Computed values

Hf2KSe6 (Immm) was studied in r²SCAN+rVV10, where its calculated density equals 6.64 g cm⁻³, its formation energy ΔEcp relative to the most competing phases equals -12 meV per atom, its cohesive energy per atom equals 4.70 eV atom⁻¹ and its density of states at the Fermi level equals 0.07 per eV per atom.
FeCuLuSrO5 (P4mm) was studied in r²SCAN+U, where its calculated density equals 6.96 g cm⁻³.
Within DFT (r2SCAN), In5MgLi (P4/mmm) is found to have a calculated density of 6.02 g cm⁻³, a formation energy ΔEcp relative to the most competing phases of 51 meV per atom, a cohesive energy per atom of 2.30 eV atom⁻¹ and a density of states at the Fermi level of 0.36 per eV per atom.
Within r²SCAN+rVV10, V6Nb8K8O39 (P-3m1) is found to have a calculated density of 3.69 g cm⁻³, a formation energy ΔEcp relative to the most competing phases of 30 meV per atom and a cohesive energy per atom of 6.03 eV atom⁻¹.
Within r²SCAN+U, VTeCl6 (P-31m) is found to have a calculated density of 2.77 g cm⁻³.
Within r²SCAN+rVV10, GeC4F3 (P2) (no spin) is found to have a calculated density of 3.09 g cm⁻³, a cohesive energy per atom of 5.87 eV atom⁻¹ and a density of states at the Fermi level of 0.00 per eV per atom.
Within r²SCAN+D4, AuSiP (Cc) is found to have a calculated density of 7.59 g cm⁻³.
Within DFT (r2SCAN), Fe4YbGe2 (P42/mnm) is found to have a calculated density of 8.48 g cm⁻³, a formation energy ΔEcp relative to the most competing phases of 75 meV per atom, a cohesive energy per atom of 4.27 eV atom⁻¹ and a density of states at the Fermi level of 0.70 per eV per atom.